Q: What does HSE06 give for orthorhombic CaY$_2$Au$_2$AgIn$_3$ (space group Imm2)?
A: The cell volume V is 835.8 Å³, the number of atoms in the cell is 36 and the volume per atom is 23.22 Å³.

Task: estimate the SevenNet-0 (machine-learned potential) result for orthorhombic LiCuAg$_3$Zn$_4$ (space group Imm2).
Answer: cell volume V 276.6 Å³ and number of formula units Z 2

Q: What does r2SCAN+U give for tetragonal KMo$_2$F$_7$ (space group I4/mmm)?
A: The cell volume V (Z = 2) is 269.6 Å³.

Task: estimate the r2SCAN result for LiCuGa2Se4 (space group I-4).
Answer: cell volume V (16 atoms) 358.8 Å³

Q: What does r2SCAN give for cubic TcAs (space group P2$_1$3)?
A: The cell volume V is 122.7 Å³ and the number of atoms in the cell is 8.

Q: What does LDA give for PtCu3 (space group I4/mmm)?
A: The cell volume V is 191.6 Å³ and the number of formula units Z is 4.

Task: estimate the PET-OMAD-S+D3(BJ) (machine-learned potential) result for BaO (space group P63/mmc).
Answer: cell volume V 95.03 Å³ and number of atoms in the cell 4

Task: estimate the PBEsol result for orthorhombic Ti$_8$CN$_3$ (space group C222).
Answer: cell volume V (Z = 2) 300.4 Å³ and volume per atom 12.52 Å³

Task: estimate the PBEsol result for rhombohedral FeMg$_3$S$_8$ (space group R$\bar{3}$).
Answer: cell volume V (hexagonal axes) 605.1 Å³ and number of formula units Z 3

Q: What does PBE+D3(BJ) give for cubic bismuth antimonide (BiSb) (space group Fm$\bar{3}$m)?
A: The cell volume V is 249.9 Å³ and the number of formula units Z is 4.

Q: What does r2SCAN+rVV10 give for K2CdZrSe4 (space group P2/m)?
A: The cell volume V (Z = 1) is 213.9 Å³.

Q: What does PW91 give for YTaO4 (space group P-4m2)?
A: The cell volume V is 69.70 Å³ and the number of formula units Z is 1.

Task: estimate the PBE result for RuPtNi2Al8 (space group C2).
Answer: cell volume V (24 atoms) 366.3 Å³

Q: What does PBE give for orthorhombic Ca$_3$Mn$_2$FeGe$_6$ (space group Immm)?
A: The cell volume V is 874.1 Å³ and the number of atoms in the cell is 48.

Q: What does PBE give for δ′-dititanium nitride (space group I4$_1$/amd)?
A: The cell volume V (12 atoms) is 152.7 Å³.

Task: estimate the r2SCAN+rVV10 result for monoclinic AgBSe$_2$ (space group C2/c) (remark: doubtful: it relaxed to a cell whose proportions differ from the given one's by over 8%).
Answer: cell volume V 314.9 Å³, number of formula units Z 4 and volume per atom 19.68 Å³

Q: What does r2SCAN give for triclinic Cs$_{12}$Pb$_{11}$SiBr$_{24}$Cl$_{12}$ (space group P1)?
A: The cell volume V is 2253 Å³ and the number of formula units Z is 1.

Q: What does r2SCAN give for SrNi3Zn2 (space group Cmmm)?
A: The cell volume V is 185.0 Å³ and the number of atoms in the cell is 12.

Q: What does GAM give for tetragonal URuSn$_5$ (space group P4/mmm) (remark: doubtful)?
A: The cell volume V (Z = 1) is 162.9 Å³ and the volume per atom is 23.27 Å³.

Q: What does PBE give for orthorhombic RbTaB$_2$O$_6$ (space group Pmn2$_1$)?
A: The cell volume V (Z = 2) is 292.2 Å³ and the volume per atom is 14.61 Å³.

Task: estimate the r2SCAN+rVV10 result for monoclinic LiY$_3$SiSe$_6$S (space group P2$_1$).
Answer: cell volume V 534.5 Å³ and number of formula units Z 2

Task: estimate the PBEsol result for MgCuO2 (space group P-6m2, #187).
Answer: cell volume V (4 atoms) 43.13 Å³

Q: What does rev-vdW-DF2 give for La2PtAlSn2 (space group Imm2)?
A: The cell volume V is 325.0 Å³ and the number of formula units Z is 2.

Q: What does PET-OMat-S (machine-learned potential) give for tetragonal Mg$_4$As$_2$Se (space group P4/mmm)?
A: The cell volume V is 162.9 Å³, the number of formula units Z is 1 and the volume per atom is 23.27 Å³.

Task: estimate the SevenNet-0 (machine-learned potential) result for rhombohedral BC$_2$V$_6$ (space group R$\bar{3}$).
Answer: cell volume V (hexagonal axes) 299.7 Å³ and number of formula units Z 3

Q: What does SevenNet-0+D3(BJ) (machine-learned potential) give for trigonal beryllium telluride (BeTe) (space group P$\bar{3}$m1) (remark: doubtful: it relaxed to a cell whose proportions differ from the given one's by over 8%)?
A: The cell volume V (Z = 2) is 87.75 Å³.

Q: What does r2SCAN give for Pt5PdZn4 (space group P4/mmm)?
A: The cell volume V (Z = 1) is 144.2 Å³.

Q: What does SevenNet-l3i5 (machine-learned potential) give for trigonal VMo$_2$Co$_9$ (space group P$\bar{3}$m1)?
A: The cell volume V (12 atoms) is 136.5 Å³.

Q: What does PBEsol give for cubic LiCu$_2$F$_4$ (space group Fd$\bar{3}$m)?
A: The cell volume V is 628.7 Å³ and the number of atoms in the cell is 56.

Task: estimate the PBEsol result for orthorhombic TiNb$_6$Pb (space group Amm2).
Answer: cell volume V 288.8 Å³ and number of formula units Z 2

Q: What does r2SCAN give for trigonal In$_5$AlP$_5$Sb (space group P3m1)?
A: The cell volume V (Z = 1) is 314.7 Å³.

Q: What does PET-MAD-S 1.6 (machine-learned potential) give for orthorhombic CaAu$_5$Si$_2$ (space group Immm)?
A: The cell volume V is 304.3 Å³ and the number of formula units Z is 2.